Calculations on the interface of β-Al0.5In0.25Ga1.25O3 with β-In0.5Al0.5GaO3 (substrate: β-Al0.5In0.25Ga1.25O3(−201)) with a dielectric-dependent hybrid + spin-orbit coupling yield a CBO (β-In0.5Al0.5GaO3 − β-Al0.5In0.25Ga1.25O3) of -0.135 eV, a calculated band gap Eg of β-Al0.5In0.25Ga1.25O3 of 5.127 eV and a calculated band gap Eg of β-In0.5Al0.5GaO3 of 4.773 eV.
With r2SCAN, we obtain for BaCa3Si10O6N12 (P1) (remark: signs depend on the cell's orientation) a second-order non-linear optical coefficient d12 of -0.38 pm/V, a second-order non-linear optical coefficient d23 of -0.11 pm/V, a second-order non-linear optical coefficient d16 of 0.11 pm/V and a second-order non-linear optical coefficient d22 of -0.03 pm/V.
Calculations on PuRu2 (#227) with r2SCAN yield a plutonium site moment of 4.86 μB and a ruthenium site moment of -0.97 μB.
Calculations on AlPTeSe3 (P1) with PBEsol+D3 yield a wavenumber of the lowest-lying optical phonon at the Brillouin zone centre (negative if imaginary) of 57.65 1/cm.
With HSE06, we obtain for electrons trapped by the film itself in melt-quenched amorphous Al3NO3 (mean over sites) (remark: this method missed its lab check in oxides; a learned potential made the glass) a vertical charge transition level above the VBM, charge -1 to 0 of 2.93 eV, a vertical trap depth below the conduction band edge for q = -1 → 0 of 1.64 eV, a vertical charge transition level above the VBM, charge -2 to -1 of 2.43 eV and a vertical trap depth below the conduction band edge for q = -2 → -1 of 2.14 eV.
With r2SCAN with HSE06 band edges, we obtain for the point defect v_{O} in scandium niobate (ScNbO4) (#30) (site 4c at 0.19 0.21 0.29) (remark: further charges may be stable) a zero-phonon line for hole capture in charge state +1 of 3.45 eV, a Franck–Condon shift for hole capture at charge +1 of 0.99 eV, a ⟨ħω⟩ (h⁺ capture, initial q = +1) of 66 meV, a lower bound on the electron–phonon coupling strength (Huang–Rhys S) for hole capture at defect charge +1 of 15.0, a classical barrier ΔEb for non-radiative hole capture in the +1 charge state of 1.52 eV and a photoluminescence peak energy for radiative recombination of a valence-band hole with the defect in charge state +1 of 2.46 eV.
Calculations on RaSn2Cl6 (#12) with r2SCAN+rVV10 yield an electric field gradient Vzz at Ra of 7.51 ×10²¹ V/m², a quadrupole asymmetry parameter for radium of 0.26, an electric field gradient Vzz at Sn of -14.6 ×10²¹ V/m² and a quadrupole asymmetry parameter for tin of 0.02.
Calculations on Ag4Ge2S2Te3Se (P1) with PET-OMat-S (machine-learned potential) yield a wavenumber of the lowest-lying optical phonon at the Brillouin zone centre (negative if imaginary) of 23.17 1/cm.